Simulation summary

CuAlGeTe$_{4}$ [I$\bar{4}$, No. 82] by r2SCAN+rVV10 and r2SCAN → stiffness matrix element C$_{16}$ 0.0 GPa